Simulation summary

| compound | symmetry | system | functional | remark | result |
|---|---|---|---|---|---|
| rhombohedral Sn2Si3C4Ge | R3m | at 4.5 GPa | r2SCAN | - | lowest ω_opt(Γ) (< 0 if imaginary) 67.97 cm⁻¹ |
| orthorhombic Pd5Au6Sn | Immm | - | r2SCAN | - | mean interband ε″ (800–2500 nm) 38 |
| tetragonal CaLa2CBi | P4/mmm | - | r2SCAN+rVV10 | - | volume-normalized absorption cross section of a small nanosphere in water (400–700 nm) 11 μm²/μm³; volume-normalized absorption cross section of a small nanosphere in water (700–1350 nm) 10 μm²/μm³ |
| monoclinic Ca6Sb3As | P21/c | - | r2SCAN+rVV10 | - | elastic stiffness constant C46 -3.6 GPa |
| orthorhombic LuNbO3 | Pnma | - | r2SCAN+rVV10 | - | net spin moment 0.00 μB per atom |
| triclinic hafnium titanate | P-1 | substitutional vanadium on the Hf site | HSE06 | further charges may be stable | (1+/0) level relative to the valence band maximum 2.02 eV; (1+/0) level's depth below the conduction band minimum 2.93 eV; (0/1-) level relative to the valence band maximum 2.52 eV; (0/1-) level's depth below the conduction band minimum 2.43 eV; (1-/2-) level relative to the valence band maximum 4.09 eV; (1-/2-) level's depth below the conduction band minimum 0.87 eV |
| orthorhombic Co2IrPt3 | Cmmm | - | r2SCAN | - | enthalpy of formation -0.04 eV atom⁻¹ |
| triclinic Cu4Ga3AlSe8 | P1 | - | r2SCAN shifted to the HSE06 gap | - | refractive index n at 36° from [010] (λ = 589 nm) 3.05; refractive index at 589 nm at 38° to the c axis 3.11; refractive index for 589 nm light polarised at an angle of 40° to the a-axis 3.11 |
| orthorhombic SrTm2O4 | Pnma | - | r2SCAN | - | shear modulus 77 GPa; Young's modulus (Y) 195 GPa |
| LaGa2 on an AlN(0001) substrate | - | - | r2SCAN with HSE06 band edges | this method failed its lab check | Schottky barrier to the conduction band 2.49 eV; Schottky barrier to the valence band 3.12 eV |
| tetragonal copper(II) hexafluorotitanate | I4/mmm | - | r2SCAN+U | - | enthalpy of formation -2.96 eV atom⁻¹ |
| tetragonal ZrOTe | P4/nmm | sheet, 1 layer | HISS+SOC | - | electron band mass 1.09 m₀ |
| orthorhombic BaYCuTe3 | Cmcm | Cu on the Y site, in the growth that favours it most | r2SCAN+rVV10 with HSE06 band edges | further charges may be stable | defect formation energy at the valence band maximum (q = -1) 1.85 eV; defect formation energy at the valence band maximum (q = -2) 2.00 eV |
| tetragonal AgCu2Cl4 | P-42m | substitutional Cd on the Cu site, 1 in 8 | HSE06 | doubtful: the cells may be in different spin or electronic states, so their differences needn't come from the stated change | D(E) averaged from about 0.4 eV below to about 0.4 eV above E_F 0.143 states/eV per atom; DOS spin polarization near E_F -78.04 %; highest spin moment of any atom 0.583 μB |
| ScSb3Te6 | R-3m | scheme: MBD-FI, parts: layers | HSE06 without dispersion (on r2SCAN+rVV10's structures) | - | exfoliation energy (HSE06, no vdW correction) 0.6 meV Å⁻² |
| orthorhombic Sr3AlAs3 | Cmce | - | r2SCAN+rVV10 and r2SCAN | - | Fröhlich coupling constant α for electrons 1.17; binding energy of the electron polaron 28 meV; electron polaron effective mass 0.67 m₀; Frohlich coupling strength for holes 1.48; polaronic binding energy of a hole 36 meV; hole effective mass including the polaron correction 1.1 m₀ |